Simulation summary

| crystal | symmetry | system | functional | result |
|---|---|---|---|---|
| MgNiGe2O6 | C2/c | (110) surface | r²SCAN | surface IP 6.52 eV |
| Mg3CdTe4 | P-43m | (210) surface, ending in half a plane of Mg over half a plane of Te, Mg (out of MgCd) and 2 Te, from the bulk band edges | r²SCAN+rVV10 | surface IP 6.30 eV |
| Cd4HgS4Te (010) surface | Cm | film thickness 4.2 Å | r²SCAN | surface IP 5.95 eV |
| Ga3BO6 (101) surface | Pnma | - | r²SCAN | surface IP 7.29 eV |
| Cr8O21 (012) surface | P-1 | - | r²SCAN | surface IP 7.48 eV |
| CdHgS2 | - | (100) surface slab, ~10 Å slab cut parallel to the {110} planes of the cubic parent structure | sX-LDA | IP 6.38 eV |
| Ca2SbF (001) surface | Cmce | top layer Sb, then Ca, from the bulk band edges | r²SCAN+rVV10 | surface IP 4.14 eV |
| MnPO4 | Pnma | (010) surface, ending in O over MnPO2, from the bulk band edges | r²SCAN+U | surface IP 8.18 eV |